- HfZrP (No. 62): DFT (r2SCAN) energy above hull 12 meV/atom, cohesive energy 6.29 eV/atom, states at Fermi level 0.59 per eV per atom, unenhanced Sommerfeld coefficient 4.17 mJ/(mol K²), density 9.03 g/cm³, formation energy with spin-orbit coupling -1.143 eV/atom
- Be3SiO5 (No. 2): harmonic phonons in HSE06 (as a correction to r²SCAN's) ratio of the lowest phonon gap's upper edge to its lower (1 if there is no gap) by HSE06 1, zero-point energy by HSE06 111.9 meV per atom, vibrational entropy at 298 K by HSE06 85.5 J/(mol K), harmonic heat capacity at 298 K by HSE06 121.5 J/(mol K)
- dimolybdenum carbide (Mo2C) (No. 58): DFT (r2SCAN) isochoric heat capacity (50 K) 9.6 J/(mol K), isochoric heat capacity (100 K) 29.7 J/(mol K), isochoric heat capacity (200 K) 48.9 J/(mol K), isochoric heat capacity (298 K) 59.1 J/(mol K), isochoric heat capacity (600 K) 69.9 J/(mol K), isochoric heat capacity (1000 K) 72.9 J/(mol K) [measured: Mo2C (phase not stated): heat capacity 60.21 J/(mol K) (298.15 K)]
- PdTeSe (P3m1), 1 + 1 superlattice: PBEsol+DMFT electronic heat capacity coefficient γ 3.138 mJ/(mol K²)
- Ca3AgAu3 (Imm2): DFT (r2SCAN) energy above hull 41 meV/atom, cohesive energy 3.46 eV/atom, states at Fermi level 0.43 per eV per atom, unenhanced Sommerfeld coefficient 7.07 mJ/(mol K²), density 7.89 g/cm³, formation energy with spin-orbit coupling -0.694 eV/atom
- Ba8Al3 (No. 2): DFT (r2SCAN) energy above hull 31 meV/atom, cohesive energy 2.57 eV/atom, states at Fermi level 0.41 per eV per atom, unenhanced Sommerfeld coefficient 10.7 mJ/(mol K²), density 3.99 g/cm³
- Y2SSe2 (No. 71): PET-OMAD-S (machine-learned potential) lowest optical phonon at the zone centre (negative if imaginary) 89.84 cm⁻¹, mean linear thermal expansion coefficient at 300 K 11.79 10⁻⁶/K, mean Grüneisen parameter at 300 K 1.202, heat capacity at constant pressure at 300 K 120.05 J/(mol K), entropy at 298.15 K 181.45 J/(mol K)
- Ba8PtN2 (C2/c): r²SCAN+rVV10 energy above hull 71 meV/atom, cohesive energy 3.52 eV/atom, states at Fermi level 0.54 per eV per atom, unenhanced Sommerfeld coefficient 13.9 mJ/(mol K²), density 4.03 g/cm³, formation energy with spin-orbit coupling -0.458 eV/atom
- K2In3Cl8 (C2/m): r²SCAN+rVV10 energy above hull 61 meV/atom, cohesive energy 3.16 eV/atom, states at Fermi level 0.17 per eV per atom, unenhanced Sommerfeld coefficient 5.2 mJ/(mol K²), density 3.22 g/cm³
- NiGeSe (No. 14): DFT (r2SCAN) energy above hull 0.0 meV/atom, cohesive energy 4.01 eV/atom, states at Fermi level 0.13 per eV per atom, unenhanced Sommerfeld coefficient 0.93 mJ/(mol K²), density 6.98 g/cm³
- ZrVTe4 (No. 164), SL with (m, n) = (2, 2): PBEsol+DMFT electronic heat capacity coefficient γ 36.426 mJ/(mol K²)
- Yb8Tl3 (No. 2): DFT (r2SCAN) energy above hull 20 meV/atom, cohesive energy 2.38 eV/atom, states at Fermi level 0.86 per eV per atom, unenhanced Sommerfeld coefficient 22.3 mJ/(mol K²), density 9.90 g/cm³, formation energy with spin-orbit coupling -0.367 eV/atom
- V5Mn4P4 (No. 87): DFT (r2SCAN) energy above hull 52 meV/atom, cohesive energy 4.51 eV/atom, states at Fermi level 0.68 per eV per atom, unenhanced Sommerfeld coefficient 20.8 mJ/(mol K²), density 6.28 g/cm³
- NiPt9Sn2 (No. 123): DFT (r2SCAN) energy above hull 31 meV/atom, cohesive energy 5.46 eV/atom, states at Fermi level 0.62 per eV per atom, unenhanced Sommerfeld coefficient 17.4 mJ/(mol K²), density 18.07 g/cm³, formation energy with spin-orbit coupling -0.237 eV/atom
- tetragonal magnesium cobalt hydride (Mg2CoH5): DFT (r2SCAN) isochoric heat capacity (50 K) 9.6 J/(mol K), isochoric heat capacity (100 K) 39.2 J/(mol K), isochoric heat capacity (200 K) 77.6 J/(mol K), isochoric heat capacity (298 K) 101.6 J/(mol K), isochoric heat capacity (600 K) 146.4 J/(mol K), isochoric heat capacity (1000 K) 172.8 J/(mol K)
- VB3 (R-3m): PET-OMAD-S (machine-learned potential) lowest optical phonon at the zone centre (negative if imaginary) 327.5 cm⁻¹, mean linear thermal expansion coefficient at 300 K 2.161 10⁻⁶/K, mean Grüneisen parameter at 300 K 0.499, heat capacity at constant pressure at 300 K 57.64 J/(mol K), entropy at 298.15 K 37.220 J/(mol K)
- Mg3NF3 (Pm-3m): DFT (r2SCAN) vibrational entropy (50 K) 2.8 J/(mol K), vibrational entropy (100 K) 21.0 J/(mol K), vibrational entropy (200 K) 75.6 J/(mol K), vibrational entropy (298 K) 126.0 J/(mol K), vibrational entropy (600 K) 233.1 J/(mol K), vibrational entropy (1000 K) 319.2 J/(mol K)
- ordered W0.75Mo0.25 (No. 123): DFT (r2SCAN) isochoric heat capacity (50 K) 5.4 J/(mol K), isochoric heat capacity (100 K) 15.3 J/(mol K), isochoric heat capacity (200 K) 21.8 J/(mol K), isochoric heat capacity (298 K) 23.5 J/(mol K), isochoric heat capacity (600 K) 24.6 J/(mol K), isochoric heat capacity (1000 K) 24.8 J/(mol K)
- La5Ru2Sb (No. 140): DFT (r2SCAN) energy above hull 49 meV/atom, cohesive energy 4.94 eV/atom, states at Fermi level 0.89 per eV per atom, unenhanced Sommerfeld coefficient 16.80 mJ/(mol K²), density 7.38 g/cm³, formation energy with spin-orbit coupling -0.594 eV/atom
- Pd3AuBi8 (R-3): r²SCAN+rVV10 energy above hull 18 meV/atom, cohesive energy 3.28 eV/atom, states at Fermi level 0.39 per eV per atom, unenhanced Sommerfeld coefficient 11.2 mJ/(mol K²), density 11.64 g/cm³, formation energy with spin-orbit coupling -0.125 eV/atom
- a-(SiO2)0.895(Al2O3)0.072(B2O3)0.033: r²SCAN+rVV10 (remark: a learned potential made the glass) vibrational entropy at 300 K 1.71 k_B per atom, zero-point energy 105 meV/atom
- MoRu4Co3 (No. 35), at 4.5 gigapascals: PBEsol+DMFT electronic heat capacity coefficient γ 35.208 mJ/(mol K²)
- Ca3Ag2Ge4 (No. 12): DFT (r2SCAN) energy above hull 42 meV/atom, cohesive energy 3.56 eV/atom, states at Fermi level 0.38 per eV per atom, unenhanced Sommerfeld coefficient 8.01 mJ/(mol K²), density 5.22 g/cm³
- TiPtCuAl (No. 216): PBEsol+DMFT electronic heat capacity coefficient γ 4.100 mJ/(mol K²)